compound, space group, theory, result
antiperovskite Fe3CuN, -, r2SCAN, nearest neighbours (Fe–N) 1.89 Å; nearest neighbours (Fe–Cu) 2.68 Å
Cr2Rh2N, "R-3m, No. 166", r2SCAN, nearest neighbours (Cr–N) 2.00 Å; nearest neighbours (Cr–Rh) 2.59 Å
tetragonal PbTiO3, "P4mm, No. 99", r2SCAN, nearest neighbours (Ti–O) 1.74 Å; nearest neighbours (Pb–O) 2.48 Å
FrTlNiF6, "Imma, No. 74", r2SCAN+U, nearest neighbours (Ni–F) 1.95 Å; nearest neighbours (Tl–F) 2.15 Å; nearest neighbours (Fr–F) 3.16 Å
Ti4AuSiN2, "P-6m2, No. 187", r2SCAN, nearest neighbours (Ti–N) 2.06 Å; nearest neighbours (Ti–Si) 2.65 Å; nearest neighbours (Ti–Au) 2.83 Å
TiWB2, Pmc21, r2SCAN, nearest neighbours (B–B) 1.85 Å; nearest neighbours (Ti–B) 2.31 Å; nearest neighbours (W–B) 2.32 Å
CaAgAl6, "P4/mmm, No. 123", r2SCAN, nearest neighbours (Al–Al) 2.56 Å; nearest neighbours (Ag–Al) 2.62 Å; nearest neighbours (Ca–Al) 3.28 Å
BiHfTaO6, "P-31c, No. 163", r2SCAN, nearest neighbours (Ta–O) 1.99 Å; nearest neighbours (Hf–O) 2.08 Å; nearest neighbours (Bi–O) 2.39 Å
La2Pd3AgSn4, "P-4m2, No. 115", r2SCAN, nearest neighbours (Pd–Sn) 2.62 Å; nearest neighbours (Ag–Sn) 2.72 Å; nearest neighbours (La–Sn) 3.47 Å
Ba4Ir3NbO12, "R-3m, No. 166", r2SCAN, nearest neighbours (Nb–O) 1.99 Å; nearest neighbours (Ir–O) 2.03 Å; nearest neighbours (Ba–O) 2.77 Å
CaYSbO, P4/nmm, r2SCAN, nearest neighbours (Ca–O) 2.35 Å; nearest neighbours (Y–O) 2.35 Å; nearest neighbours (Sb–O) 3.17 Å
Fr2TaOCl5, "I4mm, No. 107", r2SCAN+rVV10, nearest neighbours (Ta–O) 1.74 Å; nearest neighbours (Ta–Cl) 2.41 Å; nearest neighbours (Fr–Cl) 3.54 Å
KSr2PuO5, "Immm, No. 71", r2SCAN+U, nearest neighbours (Pu–O) 2.13 Å; nearest neighbours (Sr–O) 2.41 Å; nearest neighbours (K–O) 3.13 Å
Sr3Y2O6, "I4/mmm, No. 139", r2SCAN, nearest neighbours (Y–O) 2.11 Å; nearest neighbours (Sr–O) 2.33 Å
BaPb2SnBr8, P2/m, r2SCAN+rVV10, nearest neighbours (Sn–Br) 2.95 Å; nearest neighbours (Pb–Br) 3.01 Å; nearest neighbours (Ba–Br) 3.19 Å
Tl5SbSe6, C2/m, r2SCAN+rVV10, nearest neighbours (Sb–Se) 2.88 Å; nearest neighbours (Tl–Se) 2.90 Å